[r²SCAN] BaSr4Ir (C2/c): E above hull = 54 meV atom⁻¹, cohesive energy Ec = 2.85 eV/atom, D(EF) = 0.58 per eV per atom, γ_bare = 8.22 mJ/(mol K²), mass per unit volume = 3.76 g/cm³, DFT+SOC formation energy = -0.099 eV/atom
[r²SCAN+rVV10] Y6C2I7 (C2/m): E above hull = 0.0 meV atom⁻¹, cohesive energy Ec = 4.75 eV/atom, D(EF) = 0.26 per eV per atom, γ_bare = 9.3 mJ/(mol K²), mass per unit volume = 5.46 g/cm³, DFT+SOC formation energy = -1.289 eV/atom
[r²SCAN] ScRh4ZnAl2 (P4/mmm): E above hull = 0.0 meV atom⁻¹, cohesive energy Ec = 5.33 eV/atom, D(EF) = 0.18 per eV per atom, γ_bare = 3.36 mJ/(mol K²), mass per unit volume = 8.56 g/cm³
[r²SCAN] La3Ni2IrZn3 (P-62m): E above hull = 65 meV atom⁻¹, cohesive energy Ec = 4.05 eV/atom, D(EF) = 0.58 per eV per atom, γ_bare = 12.42 mJ/(mol K²), mass per unit volume = 8.41 g/cm³, DFT+SOC formation energy = -0.425 eV/atom
[r²SCAN] LaRhGa6 (P4/mmm): E above hull = 0.0 meV atom⁻¹, cohesive energy Ec = 3.90 eV/atom, D(EF) = 0.31 per eV per atom, γ_bare = 5.92 mJ/(mol K²), mass per unit volume = 7.32 g/cm³
[r²SCAN] Pa2N2Po (I4/mmm): E above hull = 0.0 meV atom⁻¹, cohesive energy Ec = 6.60 eV/atom, D(EF) = 0.83 per eV per atom, γ_bare = 9.85 mJ/(mol K²), mass per unit volume = 11.37 g/cm³, DFT+SOC formation energy = -1.681 eV/atom
[r²SCAN] HfZrMnCo (P4mm): E above hull = 94 meV atom⁻¹, cohesive energy Ec = 5.18 eV/atom, D(EF) = 0.73 per eV per atom, γ_bare = 6.88 mJ/(mol K²), mass per unit volume = 9.28 g/cm³, DFT+SOC formation energy = -0.182 eV/atom
[r²SCAN] TiV2Sb (P42/mmc): E above hull = 39 meV atom⁻¹, cohesive energy Ec = 4.45 eV/atom, D(EF) = 0.70 per eV per atom, γ_bare = 6.64 mJ/(mol K²), mass per unit volume = 6.99 g/cm³, DFT+SOC formation energy = -0.305 eV/atom
[r²SCAN] Y6Fe2Sn (Immm): E above hull = 70 meV atom⁻¹, cohesive energy Ec = 4.34 eV/atom, D(EF) = 0.75 per eV per atom, γ_bare = 15.93 mJ/(mol K²), mass per unit volume = 5.32 g/cm³, DFT+SOC formation energy = -0.193 eV/atom
[r²SCAN] Fe2TiIn (P4/mmm): E above hull = 203 meV atom⁻¹, cohesive energy Ec = 4.09 eV/atom, D(EF) = 0.83 per eV per atom, γ_bare = 7.80 mJ/(mol K²), mass per unit volume = 7.48 g/cm³
[r²SCAN] TaRh2 (Pnma): E above hull = 12 meV atom⁻¹, cohesive energy Ec = 6.90 eV/atom, D(EF) = 0.43 per eV per atom, γ_bare = 3.03 mJ/(mol K²), mass per unit volume = 14.16 g/cm³, DFT+SOC formation energy = -0.625 eV/atom
[r²SCAN] Y3Os4Ge13 (Pm-3n): E above hull = 37 meV atom⁻¹, cohesive energy Ec = 5.10 eV/atom, D(EF) = 0.32 per eV per atom, γ_bare = 15.0 mJ/(mol K²), mass per unit volume = 8.90 g/cm³, DFT+SOC formation energy = -0.325 eV/atom
[r²SCAN] Cu5S4 (I-42m): E above hull = 5 meV atom⁻¹, cohesive energy Ec = 3.75 eV/atom, D(EF) = 0.65 per eV per atom, γ_bare = 13.86 mJ/(mol K²), mass per unit volume = 5.03 g/cm³
[r²SCAN] Sc2NbC2 (C2/c): E above hull = 28 meV atom⁻¹, cohesive energy Ec = 6.63 eV/atom, D(EF) = 0.35 per eV per atom, γ_bare = 4.15 mJ/(mol K²), mass per unit volume = 4.68 g/cm³
[r²SCAN] LaNi2Cu9 (I41/amd): E above hull = 49 meV atom⁻¹, cohesive energy Ec = 4.09 eV/atom, D(EF) = 0.48 per eV per atom, γ_bare = 13.6 mJ/(mol K²), mass per unit volume = 8.58 g/cm³
[r²SCAN] La4ZrZn5 (P4/mmm): E above hull = 39 meV atom⁻¹, cohesive energy Ec = 3.17 eV/atom, D(EF) = 0.89 per eV per atom, γ_bare = 21.1 mJ/(mol K²), mass per unit volume = 6.58 g/cm³
[r²SCAN] Mg2FePt5 (Pbam): E above hull = 2 meV atom⁻¹, cohesive energy Ec = 5.19 eV/atom, D(EF) = 0.50 per eV per atom, γ_bare = 9.36 mJ/(mol K²), mass per unit volume = 14.99 g/cm³, DFT+SOC formation energy = -0.593 eV/atom
[r²SCAN] MgAu2In (Pmmn): E above hull = 39 meV atom⁻¹, cohesive energy Ec = 3.15 eV/atom, D(EF) = 0.27 per eV per atom, γ_bare = 2.56 mJ/(mol K²), mass per unit volume = 11.89 g/cm³, DFT+SOC formation energy = -0.416 eV/atom
[r²SCAN+U] K6MnF12 (R-3): E above hull = 68 meV atom⁻¹, D(EF) = 0.62 per eV per atom, γ_bare = 27.7 mJ/(mol K²), mass per unit volume = 2.46 g/cm³
[r²SCAN] Sc6PtAl5 (Cmmm): E above hull = 57 meV atom⁻¹, cohesive energy Ec = 4.57 eV/atom, D(EF) = 0.54 per eV per atom, γ_bare = 15.4 mJ/(mol K²), mass per unit volume = 4.37 g/cm³, DFT+SOC formation energy = -0.585 eV/atom
[r²SCAN] V12PtGe3 (Pmmm): E above hull = 1 meV atom⁻¹, cohesive energy Ec = 5.00 eV/atom, D(EF) = 1.03 per eV per atom, γ_bare = 38.9 mJ/(mol K²), mass per unit volume = 7.95 g/cm³, DFT+SOC formation energy = -0.414 eV/atom
[r²SCAN] Sr2Mg4Zn3Ga (P-4m2): E above hull = 80 meV atom⁻¹, cohesive energy Ec = 1.92 eV/atom, D(EF) = 0.59 per eV per atom, γ_bare = 13.9 mJ/(mol K²), mass per unit volume = 3.66 g/cm³
[r²SCAN] ScPd5Au6 (Immm): E above hull = 26 meV atom⁻¹, cohesive energy Ec = 4.11 eV/atom, D(EF) = 0.41 per eV per atom, γ_bare = 11.6 mJ/(mol K²), mass per unit volume = 14.8 g/cm³, DFT+SOC formation energy = -0.362 eV/atom
[r²SCAN] Cs3Na2ZnF9 (P-3m1): E above hull = 32 meV atom⁻¹, cohesive energy Ec = 3.43 eV/atom, D(EF) = 0.92 per eV per atom, γ_bare = 32.4 mJ/(mol K²), mass per unit volume = 4.45 g/cm³
[r²SCAN] Ni5Pt (Cmmm): E above hull = 8 meV atom⁻¹, cohesive energy Ec = 4.88 eV/atom, D(EF) = 1.22 per eV per atom, γ_bare = 17.28 mJ/(mol K²), mass per unit volume = 11.82 g/cm³, DFT+SOC formation energy = -0.050 eV/atom
[r²SCAN+rVV10] Sn5Se7 (C2/m): E above hull = 28 meV atom⁻¹, cohesive energy Ec = 3.45 eV/atom, D(EF) = 0.19 per eV per atom, γ_bare = 5.3 mJ/(mol K²), mass per unit volume = 5.94 g/cm³, DFT+SOC formation energy = -0.426 eV/atom
[r²SCAN] CrB (Pnma): E above hull = 32 meV atom⁻¹, cohesive energy Ec = 5.23 eV/atom, D(EF) = 0.87 per eV per atom, γ_bare = 4.10 mJ/(mol K²), mass per unit volume = 6.18 g/cm³ [expt.: CrB (orthorhombic, Cmcm): density 6.11 g/cm³ (X-ray density)]
[r²SCAN] HfNi2As (P63/mmc): E above hull = 62 meV atom⁻¹, cohesive energy Ec = 5.26 eV/atom, D(EF) = 0.68 per eV per atom, γ_bare = 6.40 mJ/(mol K²), mass per unit volume = 11 g/cm³, DFT+SOC formation energy = -0.628 eV/atom
[r²SCAN+rVV10] SrCaNiSi (R3m): E above hull = 71 meV atom⁻¹, cohesive energy Ec = 3.88 eV/atom, D(EF) = 0.76 per eV per atom, γ_bare = 7.16 mJ/(mol K²), mass per unit volume = 3.19 g/cm³
[r²SCAN] WRh2Ir (Ama2): E above hull = 0.0 meV atom⁻¹, cohesive energy Ec = 6.81 eV/atom, D(EF) = 0.68 per eV per atom, γ_bare = 6.44 mJ/(mol K²), mass per unit volume = 17.04 g/cm³, DFT+SOC formation energy = -0.316 eV/atom
[r²SCAN] Cr3Mn5 (Cmmm): E above hull = 17 meV atom⁻¹, cohesive energy Ec = 3.31 eV/atom, D(EF) = 0.52 per eV per atom, γ_bare = 9.76 mJ/(mol K²), mass per unit volume = 6.21 g/cm³
[r²SCAN] Hf8Ti2FeSb5 (I422): E above hull = 0.0 meV atom⁻¹, cohesive energy Ec = 5.40 eV/atom, D(EF) = 0.66 per eV per atom, γ_bare = 25.1 mJ/(mol K²), mass per unit volume = 11.24 g/cm³, DFT+SOC formation energy = -0.544 eV/atom